Simulation summary

Ti6NbVCo8 intermetallic (I4/mmm) / PBEsol+DMFT / linear specific heat coefficient γ: 95.23 mJ/(mol K²)
SbRh3 (Pm-3m) / PBEsol+DMFT / linear specific heat coefficient γ: 4.484 mJ/(mol K²)
Cu3AlS4 (I-42m) / PBEsol+DMFT / linear specific heat coefficient γ: 15.792 mJ/(mol K²)
TaNiGe2 (tantalum nickel germanide) (P4/mmm) / PBEsol+DMFT / linear specific heat coefficient γ: 10.476 mJ/(mol K²)